Computed values

With PBEsol+SOC, we obtain for Li (lithium) (I4/mmm) a density of states N(E) averaged over approximately E$_{F}$ ± 0.4 eV of 0.482 states/eV per atom.

With DFT-HSE06, we obtain for the Sr(3d5/2) photoemission peak of alpha-strontium germanate an E$_{B}$ referred to the valence-band maximum (VBM) of 129.14 eV.

Calculations on Y2AlSi2 (P4/mbm) with DFT-r2SCAN yield an average Bader charge of Y of 1.51 e, an average Bader charge of Al of 0.60 e and an average Bader charge of Si of -1.81 e.

With r2SCAN+rVV10, we obtain for Pd$_{2}$SnTe$_{3}$ (P-3m1) an imaginary part of the interband dielectric function at 0.5 eV of 105, an imaginary part of the interband dielectric function at 0.75 eV of 53, an imaginary part of the interband dielectric function at 1 eV of 44, an imaginary part of the interband dielectric function at 1.25 eV of 40, an imaginary part of the interband dielectric function at 1.5 eV of 36 and an imaginary part of the interband dielectric function at 2 eV of 22.

With DFT-r2SCAN, we obtain for the (100) surface plane of melilite-type strontium magnesium disilicate (terminated by O over Sr) an outward shift δz of outer O atoms with respect to mid-slab of -0.15 Å.

Calculations on a two-dimensional crystal of Ca$_{2}$HgBr$_{6}$ (C2/m) (2-layer) with rVV10 (remark: doubtful) yield a hole effective mass m$_{h}$* harmonically averaged over directions of 0.912 mₑ.

With DFT-HSE06, we obtain for NaCl-type lanthanum phosphide a calculated band-gap energy of 0.17 eV.

With r2SCAN with HSE06 band edges, we obtain for substitutional N on the S site (N$_{S}$) in SrAl$_{2}$S$_{4}$ (strontium thioaluminate) (Fddd) (32h position, fractional coordinates 0.01, 0.35, 0.5, optimal growth conditions for forming this defect) an E$_{form}$ at the VBM (q = +2) of 1.53 eV, an E$_{form}$ at the VBM (q = 0) of 2.93 eV and an E$_{form}$ at the VBM (q = -1) of 4.39 eV.